DFT results

[DFT (r2SCAN)] B33 HfNi: R at λ = 450 nm = 50 %, R at λ = 550 nm = 52 %, R at λ = 633 nm = 55 %, R at λ = 650 nm = 55 %
[DFT (r2SCAN)] Mg12InGa3 [P4/mmm]: R at λ = 450 nm = 80 %, R at λ = 550 nm = 80 %, R at λ = 633 nm = 83 %, R at λ = 650 nm = 83 %